| Crystal | Symmetry | Functional | Result |
|---|---|---|---|
| zinc-blende CdS | F-43m | r²SCAN | volume of the unit cell 203.1 Å³; number of formula units Z 4 |
| zinc tellurite (ZnTeO3) | Pbca, orthorhombic | r²SCAN | volume of the unit cell 576.0 Å³; number of formula units Z 8 |
| Hf4FeCu3 | Pmmm, orthorhombic | GGA-PBEsol | volume of the unit cell 127.2 Å³; number of atoms in the cell 8 |
| PtSn4 | Ccce, orthorhombic | DFT-LDA | volume of the unit cell 457.9 Å³; number of formula units Z 4 |
| MoSi4C5 | R3m, rhombohedral | r²SCAN | volume of the unit cell (hexagonal axes, 30 atoms) 325.2 Å³; volume per atom 10.84 Å³ |
| NaLaHfPbO6 | F-43m | SevenNet-0 (machine-learned potential) | volume of the unit cell 581.2 Å³; number of formula units Z 4; volume per atom 14.53 Å³ |
| NbInB | Cmcm, orthorhombic | r2SCAN+rVV10 | volume of the unit cell 189.2 Å³; number of atoms in the cell 12 |
| ordered Mg0.5Cd0.5S | P-3m1, trigonal | MACE-MPA-0 (machine-learned potential) | volume of the unit cell (12 atoms) 234.0 Å³ |
| AgAuBr4 | C2/c, monoclinic | SevenNet-0+D3(BJ) (machine-learned potential) | volume of the unit cell 655.9 Å³; number of atoms in the cell 24 |
| LiSrSb | Pnma, orthorhombic | r2SCAN+rVV10 | volume of the unit cell (12 atoms) 325.7 Å³; volume per atom 27.14 Å³ |
| RuBe3 | Pnma, orthorhombic | r²SCAN | volume of the unit cell (Z = 4) 144.3 Å³ |
| HfZrSbN | P-6m2, hexagonal | GGA-PBEsol | volume of the unit cell 133.7 Å³; number of formula units Z 2 |
| CdHg3S4 | Pc, monoclinic | HSE | volume of the unit cell 415.3 Å³; number of formula units Z 2 |
| TaMoCo5Pt | P4/mmm | MACE-MPA-0 (machine-learned potential) | volume of the unit cell 101.1 Å³; number of atoms in the cell 8 |
| ordered Hf0.375Zr0.375Ti0.25O2 | C2, monoclinic | GGA-PBE | volume of the unit cell (48 atoms) 538.7 Å³ |
| BaTa7O9 | P4/mmm, tetragonal | PET-OMAD-S (machine-learned potential) | volume of the unit cell (17 atoms) 214.5 Å³ |
| Li2CN2 | R-3m | r²SCAN | volume of the unit cell (hexagonal axes, Z = 3) 158.2 Å³ |
| RbLiTeBr4Cl2 | C2, monoclinic | HSE | volume of the unit cell (Z = 2) 635.5 Å³ |
| Ca3SeSi3 | Cmmm, orthorhombic | r²SCAN | volume of the unit cell (14 atoms) 442.3 Å³; volume per atom 31.59 Å³ |
| Sr3CaGe2O8 | Amm2, orthorhombic | r²SCAN | volume of the unit cell 356.3 Å³; number of formula units Z 2 |
| C-type dysprosia | - | r2SCAN+rVV10 | volume of the unit cell 1180 Å³; number of formula units Z 16 |
| Zr3Al2 | P42/mnm, tetragonal | r2SCAN+rVV10 | volume of the unit cell (Z = 4) 406.8 Å³ |
| CsMg3ZnPAs2 | Pmm2 | GGA-PBEsol | volume of the unit cell (8 atoms) 197.1 Å³; volume per atom 24.64 Å³ |
| Ca3SnSe4 | R-3m | r2SCAN+rVV10 | volume of the unit cell (hexagonal axes, Z = 3) 630.5 Å³ |
| Ba2Sc2O5 | Ima2 | r²SCAN | volume of the unit cell 587.2 Å³; number of formula units Z 4; volume per atom 16.31 Å³ |
| Mg2SnPbS2Se2 | Cm, monoclinic | PET-OMAD-S+D3(BJ) (machine-learned potential) | volume of the unit cell 344.7 Å³; number of atoms in the cell 16 |
| LiBiOI2 | P4/nmm | rev-vdW-DF2 | volume of the unit cell 263.2 Å³; number of formula units Z 2 |
| tungsten mononitride (WN) | P63mc, hexagonal | r²SCAN | volume of the unit cell 47.02 Å³; number of atoms in the cell 4; volume per atom 11.76 Å³ |
| LaAu2GeSb | P4/nmm, tetragonal | MACE-MPA-0 (machine-learned potential) | volume of the unit cell (Z = 2) 236.7 Å³ |
| HfTaV2Ge2 | P4mm, tetragonal | GGA-PBEsol | volume of the unit cell 92.63 Å³; number of atoms in the cell 6; volume per atom 15.44 Å³ |
| Al2TeSe | R3m, rhombohedral | r2SCAN+D3(BJ) | volume of the unit cell (hexagonal axes) 336.0 Å³; number of formula units Z 3 |
| Sr3CuAg2As3 | R32 | GGA-PBEsol | volume of the unit cell (hexagonal axes, 27 atoms) 637.5 Å³; volume per atom 23.61 Å³ |